Simulation summary

NiZnAsBr [R-3m] | r2SCAN+rVV10 | cell volume V (hexagonal axes, Z = 6): 464.9 Å³
Pd4Y3 [No. 148] | PET-OMAD-S (machine-learned potential) | cell volume V (hexagonal axes, Z = 6): 836.7 Å³ | volume per atom: 19.92 Å³
Y6CSe2 [No. 14] | r2SCAN+rVV10 | cell volume V: 447.1 Å³ | number of formula units Z: 2
Al2Pt2Ba [No. 139] | DFT (r2SCAN) | cell volume V (Z = 2): 216.9 Å³
Au2Rh2Ca4CN [No. 139] | DFT (r2SCAN) | cell volume V (20 atoms): 385.9 Å³ | volume per atom: 19.29 Å³
Hg2AsI [No. 51] | PBE+D3 | cell volume V: 265.4 Å³ | number of atoms in the cell: 8
NbO [Fm-3m] | DFT (r2SCAN) | cell volume V (8 atoms): 90.56 Å³
Ag2PdBa [No. 166] | DFT-PBEsol | cell volume V (hexagonal axes, 12 atoms): 300.6 Å³ | volume per atom: 25.05 Å³